DFT results

tetragonal Tl2Zr (P4/mmm) | DFT-r2SCAN | density: 9.49 g/cm³ | energy above competing phases: 111 meV/atom | cohesive energy: 3.28 eV/atom | states at Fermi level: 0.51 per eV per atom
C4H4ClNOS (P21/c) | r²SCAN+rVV10 | formation energy: -0.2 eV per atom
orthorhombic MnLiAsO4 (Pnma) | DFT-HSE06 | calculated least direct gap: 3.90 eV
orthorhombic FeNaO2 (Pna21) | r²SCAN+U | rms displacement at 298 K (O, a): 0.104 Å | rms displacement at 298 K (O, b): 0.097 Å | rms displacement at 298 K (O, c): 0.108 Å
CsSrUCl6 (P-31c) | r²SCAN+U | electrons per atom (filled shells, Cs 5p): 6.0 | band centre from the valence band top (filled shells, Cs 5p): -8.85 eV | electrons per atom (filled shells, U 6d): 1.6 | electrons per atom (filled shells, U 5f): 3.2 | band centre from the valence band top (filled shells, U 5f): -0.05 eV | electrons per atom (filled shells, Cl 3p): 5.6
SrZrTeO6 (P312) | an optimally tuned hybrid with spin-orbit coupling | calculated band gap: 5.6 eV
ZrPdCu2 (Pmmn) | DFT-r2SCAN | field gradient Vzz (Zr): -3.90 ×10²¹ V/m² | field gradient's asymmetry (Zr): 0.17 | quadrupole coupling size (Zr): 16.6 MHz | highest NQR line (Zr): 4.95 MHz | field gradient Vzz (Pd): 11.8 ×10²¹ V/m² | field gradient's asymmetry (Pd): 0.54
RuCuAl3 (I4mm) | DFT-PBEsol | volume: 14 Å³ per atom
hexagonal HfSrSi3O9 (P-6c2), silicon-on-hafnium antisite | r²SCAN with HSE06 band edges | unpaired electrons (charge +1): 1 | unpaired electrons (charge 0): 0.00
NbCr2 on 6H-SiC(000-1) | DFT-r2SCAN | interface energy: 1.98 J/m²
trigonal Ca2K2Ge2O7 (P-31m) | DFT-r2SCAN | energy above hull: 2 meV/atom | cohesive energy: 4.98 eV/atom | density: 3.66 g/cm³
ScAgGe (P-62m), electrons | HSE06 + SOC | Seebeck coefficient at 900 K (doping 1e+18 per cm³): 7 μV/K | Seebeck coefficient at 900 K (doping 1e+19 per cm³): 6 μV/K | Seebeck coefficient at 900 K (doping 1e+20 per cm³): 0 μV/K | Seebeck coefficient at 900 K (doping 1e+21 per cm³): -29 μV/K
hexagonal K3Sb(10-10) on a cubic GaSb(110) substrate | r²SCAN+rVV10 | work of separation: 0.52 J/m² | shortest distance across: 2.72 Å | interface dipole: -1.92 eV
orthorhombic In2CaS4 (Cccm), substitutional nitrogen on the sulfur site, crystallographic site 8l, atomic coordinates 0.21, 0.93, 0 | r²SCAN with HSE06 band edges (remark: further charges may be stable) | transition level above valence band (+2/+1): 0.70 eV | transition level below conduction band (+2/+1): 2.41 eV | transition level above valence band (+1/-1): 1.26 eV | transition level below conduction band (+1/-1): 1.85 eV
monoclinic PaGaI6 (C2/m) | r²SCAN+rVV10 | volume: 43 Å³ per atom
cubic ZnPdIrMg (F-43m) | DFT-r2SCAN | states at the Fermi level: 0.32 per eV per atom
monoclinic IrRuSi2 (Cm) | DFT-r2SCAN | absorption of a small sphere in water (400 to 700 nm): 8.7 μm²/μm³ | absorption of a small sphere in water (700 to 1350 nm): 5.1 μm²/μm³
monoclinic HfCu2Tl2S4 (C2/m) | PET-MAD-S 1.6 (machine-learned potential) | volume: 21 Å³ per atom
CrPd6Au5 (Immm) | DFT-r2SCAN | field gradient Vzz (Cr): -0.30 ×10²¹ V/m² | field gradient's asymmetry (Cr): 0.67 | highest NQR line (Cr): 0.574 MHz
rhombohedral TaAg3Se3S (R3m) | r²SCAN+rVV10 | energy above hull: 37 meV/atom | cohesive energy: 4.08 eV/atom | density: 5.63 g/cm³ | formation energy with spin-orbit coupling: -0.448 eV/atom
tetragonal Ni2ZrP2 (I4/mmm) | DFT-r2SCAN | unscreened plasma energy of free electrons: 3.97 eV | lowest plasmon: 21.02 eV | sunlight absorbed by an opaque piece: 43 % | daylight through a 10 nm film: 25 % | width of hyperbolic range: 0.00 eV | mean interband ε2 from 800 to 2500 nm: 40
orthorhombic GaPt2Mg2 (Immm) | mBEEF | density of states within about 0.2 eV of the Fermi level: 0.297 states/eV per atom
orthorhombic ordered Mg0.5Cd0.5Te (Pmn21) | r²SCAN+rVV10 shifted to the HSE06 gap | calculated onset above band gap: 0.09 eV | onset of direct absorption at 10 per μm: 3.40 eV | direct absorption at 589 nm: 0.00 per μm | efficiency of an ideal solar cell 0.5 μm thick by direct absorption: 13.4 %
orthorhombic PaCl3 (Cmcm) | r²SCAN+rVV10 | layer ionisation energy: 4.40 eV | layer electron affinity: 3.84 eV | layer thickness between outermost nuclei: 4.45 Å | layer spacing in the crystal: 7.09 Å | shortest contact between layers: 3.40 Å
TlBeF3 (Pnma) | r²SCAN + SOC | valence spin splitting: 0.00 meV | valence spin splitting coefficient α: 0.00 eV Å | conduction spin splitting: 0.00 meV | conduction spin splitting coefficient α: 0.00 eV Å
orthorhombic MnCs2P2O7 (Pnma) | r²SCAN+U | elastic constant (C11): 46.5 GPa | elastic constant (C12): 20.2 GPa | elastic constant (C13): 19.5 GPa | elastic constant (C22): 104 GPa | elastic constant (C23): 23.2 GPa | elastic constant (C33): 45.4 GPa
ilmenite-type ZnGeO3 (R-3), self-trapped hole polaron | DFT-r2SCAN | trapping energy: 0.40 eV | level above valence band: 1.21 eV | distortion energy: 0.81 eV | hopping barrier: 0.06 eV
tetragonal AlRbF4 (P4/mbm) | G0W0@r²SCAN | calculated band gap by G0W0: 12.42 eV
tetragonal CuKC2 (P42/mmc) | DFT-PBEsol | median energy of the optical transitions: 3.923 eV
rhombohedral Bi2TeSe2(10-17) slab (R-3m) | r²SCAN+rVV10 | surface energy: 0.5 J/m²
trigonal TiSTe (P-3m1), -4.5% biaxial strain parallel to (0001) | rVV10 | lowest optical phonon at the zone centre (negative if imaginary): 31.52 cm⁻¹
CuAu-ordered GaP0.5As0.5 (P-4m2) | DFT-PBEsol | lowest optical phonon at the zone centre (negative if imaginary): 83.89 cm⁻¹ | mean lattice thermal conductivity at 300 K: 38.01 W/(m K) | lattice thermal conductivity across the c axis at 300 K: 39.77 W/(m K) | lattice thermal conductivity along the c axis at 300 K: 34.48 W/(m K) | mean lattice thermal conductivity at 300 K with a single isotope of each element: 38.88 W/(m K); vs experiment: GaP0.5As0.5 (alloy, F-43m): thermal conductivity = 0.14 W/(cm K) (polycrystal, 273 K, Te-, Se- or Si-doped, n = 2-4e18 cm-3)